Calculated properties

According to HSE, Ca2AlRuO6 in No. 123 has a calculated band gap of 2.30 eV.
According to HSE, GeSi7C8 in P3m1 has a calculated band gap of 3.17 eV.
According to HSE, Ag3AsS3Te in R3m has a calculated band gap of 1.34 eV.
According to r²SCAN, ScZnIn2 in No. 63 has a calculated band gap of 0.00 eV.
At the r²SCAN+rVV10 level, AcSBr in P21/c shows a calculated band gap of 3.60 eV.
According to evGW0, chlorotrifluorosilane in No. 36 has a calculated band gap of 11.43 eV.
At the HSE level, SmTiO2N in No. 7 (remark: 4f levels left out) shows a calculated band gap of 3.02 eV.
At the r²SCAN+rVV10 level, C8H7CuO2S in Pc shows a calculated band gap of 1.27 eV.